First-principles data

HfCaN2 (R-3m) was studied in DFT-HSE06, where its calculated direct band gap equals 2.33 eV, its calculated E_gap with SO coupling equals 1.40 eV and its calculated lowest direct energy gap with spin–orbit effects equals 2.22 eV.
The V_{O} defect in high-temperature WLa2O6 (on the 2a site, fractional coordinates 0, 0.01, 0.54) was studied in r2SCAN with HSE06 band edges (remark: further charges may be stable), where its no-phonon line energy for hole trapping by the defect in charge state +1 equals 3.25 eV, its relaxation energy for hole capture in charge state +1 equals 0.99 eV, its average phonon energy ⟨ħω⟩ for hole trapping at a defect of charge +1 equals 73 meV, its lower bound on the electron–phonon coupling strength (Huang–Rhys S) for hole capture at defect charge +1 equals 13.5, its classical barrier for nonradiative hole capture in charge state +1 equals 1.28 eV and its E_em (radiative h⁺ capture, initial charge +1) equals 2.26 eV.
Within DFT-r2SCAN, Al4InPAs4 (R3m) (+3% isotropic strain within the (0001) plane) is found to have a unit-cell parameter a of 4.163 Å, a cell parameter along the c axis of 48.92 Å, a volumetric mass density of 3.755 g/cc, a mean distance to the closest neighbouring atom of 2.459 Å, a distance from aluminum to the closest atom in its first coordination shell of 2.374 Å and a longest center-to-vertex distance in the Al coordination polyhedron of 2.521 Å.
Within DFT-r2SCAN, LaNiAl3 (Pnma) is found to have a L* value of 79, an a* of -2, a CIELAB yellow-blue coordinate b* of 0.00 and a chroma C* of 2.
Within DFT-HSE06, the S_{F} defect in AgSbF6 (Ia-3) is found to have a (+1/0) defect level above the top of the valence band of 0.70 eV, a (+1/0) defect level below the bottom of the conduction band of 3.03 eV, a (0/-1) defect level above the top of the valence band of 2.18 eV and a (0/-1) defect level below the bottom of the conduction band of 1.55 eV.
Within DFT-PBEsol, SrBaP2O6 (Cm) is found to have a volume per atom of 15.1 Å^3/atom.
Sr2CuAgSb2 (P-6m2) was studied in r2SCAN+rVV10, where its calculated direct band gap equals 0.63 eV and its calculated E_gap with SO coupling equals 0.00 eV.
Within DFT-r2SCAN, AgPdBa5 (P2_1/m) is found to have a principal component of the electric field gradient at the palladium site of -4.26 ×10²¹ V/m², a palladium electric field gradient (EFG) asymmetry parameter of 0.35, a magnitude of e²qQ/h at the Pd site of 68.0 MHz, a highest nuclear quadrupole resonance frequency of palladium of 19.9 MHz, a principal component of the electric field gradient at the silver site of -6.95 ×10²¹ V/m² and a silver electric field gradient (EFG) asymmetry parameter of 0.23.